| Formula | Symmetry | Functional | Result |
|---|---|---|---|
| protactinium plutonium selenide PaPuSe<sub>4</sub> | P4/mmm | r2SCAN+rVV10 | mean Bader charge (Pa) 2.18 e; mean Bader charge (Pu) 1.74 e; mean Bader charge (Se) -0.98 e |
| Sc<sub>5</sub>Ni<sub>2</sub> intermetallic | C2/c | r2SCAN | mean Bader charge (Sc) 1.15 e; mean Bader charge (Ni) -2.88 e |
| ScMg<sub>8</sub>Pd<sub>6</sub> intermetallic | R-3 | r2SCAN | mean Bader charge (Sc) 1.55 e; mean Bader charge (Mg) 1.49 e; mean Bader charge (Pd) -2.25 e |
| gold tin silicide Au<sub>5</sub>SnSi | P4/mmm | r2SCAN | mean Bader charge (Au) -0.35 e; mean Bader charge (Sn) 0.76 e; mean Bader charge (Si) 0.96 e |
| Ca<sub>2</sub>PdAl<sub>3</sub> intermetallic | P6<sub>3</sub>/mmc | r2SCAN | mean Bader charge (Ca) 1.30 e; mean Bader charge (Pd) -2.30 e; mean Bader charge (Al) -0.10 e |
| silver scandium titanium selenide Ag<sub>3</sub>Sc<sub>3</sub>TiSe<sub>8</sub> | R-3m | r2SCAN | mean Bader charge (Ag) 0.47 e; mean Bader charge (Sc) 1.79 e; mean Bader charge (Ti) 1.79 e; mean Bader charge (Se) -1.07 e |
| LaCuSe2 | P3m1 | r2SCAN+rVV10 | mean Bader charge (La) 1.77 e; mean Bader charge (Cu) 0.38 e; mean Bader charge (Se) -1.07 e |
| Y<sub>2</sub>MgGa<sub>9</sub> intermetallic | P4/mmm | r2SCAN | mean Bader charge (Y) 1.50 e; mean Bader charge (Mg) 1.59 e; mean Bader charge (Ga) -0.51 e |
| ZrPt<sub>5</sub>Al intermetallic | P4/mmm | r2SCAN | mean Bader charge (Zr) 1.96 e; mean Bader charge (Pt) -0.84 e; mean Bader charge (Al) 2.22 e |
| Mg<sub>9</sub>Pd<sub>11</sub>Ga<sub>4</sub> intermetallic | Cmmm | r2SCAN | mean Bader charge (Mg) 1.58 e; mean Bader charge (Pd) -1.36 e; mean Bader charge (Ga) 0.20 e |
| NbCoAl | P-62m | r2SCAN | mean Bader charge (Nb) 0.86 e; mean Bader charge (Co) -2.16 e; mean Bader charge (Al) 1.30 e |
| Sc<sub>3</sub>Ru<sub>2</sub>PtGa<sub>3</sub> intermetallic | P-62m | r2SCAN | mean Bader charge (Sc) 1.56 e; mean Bader charge (Ru) -1.58 e; mean Bader charge (Pt) -1.58 e; mean Bader charge (Ga) 0.02 e |